Computed values

When Mg6PtAu2 in P-62m is calculated with r²SCAN, the states at the Fermi level is 0.31 per eV per atom.
When largely disordered AlZr/amorphous ZrO2 is calculated with r2SCAN with HSE06 band edges (remark: a learned potential made the glass; doubtful), the hole barrier is 4.273 eV.
When the interface between RuAl(110) and NaF(110) is calculated with r2SCAN+rVV10 (remark: this method failed a lab check: a work of adhesion's change between two substrates), the work of separation is 0.56 J/m², the work of adhesion (at most twice the metal's surface energy) is 0.56 J/m² and the contact angle is 142 degrees.
When PdAl in No. 198 is calculated with r²SCAN, the lattice constant a is 4.864 Å, the density is 7.698 g/cm³ and the mean distance to the nearest neighbour is 2.555 Å. As measured, it has a = 4.867 Å (FeSi type (B20), high-temperature phase). As measured, PdAl (rhombohedral, R-3) has a density of 7.75 g/cm³ (298 K, X-ray density, X-ray diffraction).
When MnIrSb6 in No. 12 is calculated with r2SCAN+rVV10, the plasma frequency is 2.33 eV, the rms Fermi velocity is 4.10 ×10⁵ m/s, the resistivity times mean free path is 39.7 ×10⁻¹⁶ Ω m², the lowest plasma frequency is 2.12 eV, the highest plasma frequency is 2.52 eV and the resistivity times mean free path along best axis is 34.3 ×10⁻¹⁶ Ω m².
When PtB in P-1 is calculated with r²SCAN, the elastic constant (C11) is 247 GPa, the elastic constant (C12) is 200 GPa, the elastic constant (C13) is 171 GPa, the elastic constant (C22) is 327 GPa, the elastic constant (C23) is 254 GPa and the elastic constant (C33) is 434 GPa.
When the (001) surface of VAlF5 in Immm (7.6 Å film) is calculated with PBEsol, the surface energy is 0.96 J/m².
When a (0001) slab of Li5Hf3Se8 in No. 166 is calculated with r2SCAN+rVV10, the surface energy is 0.52 J/m².